Calculated properties

| crystal | space group | functional | result |
|---|---|---|---|
| Y2GeBr2 | P-3m1 | DFT-LDA | volume of the unit cell 134.4 Å³; number of atoms in the cell 5 |
| Sr2MgMn2As2O2 | I4/mmm | r²SCAN | cell volume V (Z = 2) 318.4 Å³ |
| Ga2InZn3Pd3Rh3 | #35 | HSE | unit cell volume 344.8 Å³; number of formula units Z 2; volume per atom 14.37 Å³ |
| InAlAu2O4 | #166 | HISS | conventional cell volume (hexagonal axes, 24 atoms) 304.8 Å³; volume per atom 12.70 Å³ |
| Mo2MgO4 | #227 | r2SCAN+U+rVV10 | unit-cell volume (56 atoms) 672.0 Å³ |
| HfCuCsN2 | #115 | PBE+U | unit-cell volume 99.31 Å³; number of formula units Z 1; volume per atom 19.86 Å³ |
| AlAgMg2S4 | #121 | r2SCAN+D3(BJ) | cell volume 345.9 Å³; number of atoms in the cell 16 |
| Ca3BaTe4 | #123 | DFT-LDA | volume of the conventional unit cell 264.7 Å³; number of formula units Z 1 |
| TlCdRhI6 | P312 | revPBE0 | conventional cell volume (9 atoms) 381.9 Å³ |
| Zn2Ca3Sr3 | #25 | r²SCAN | cell volume 601.4 Å³; number of atoms in the cell 16 |
| RhAsSe | #198 | r²SCAN | conventional cell volume 212.6 Å³; number of formula units Z 4 |
| Ag3K3As2 | #166 | r²SCAN | cell volume (hexagonal axes, Z = 3) 662.9 Å³ |
| Pt3CaAs | #129 | r²SCAN | volume of the unit cell 185.0 Å³; number of atoms in the cell 10 |
| InCuLu | #189 | r²SCAN | cell volume (9 atoms) 179.4 Å³ |
| NbCaB4 | #191 | GGA-PBEsol | conventional cell volume 61.52 Å³; number of atoms in the cell 6; volume per atom 10.25 Å³ |
| Sn3Rh2Ba3 | #63 | r²SCAN | unit cell volume (Z = 4) 966.4 Å³ |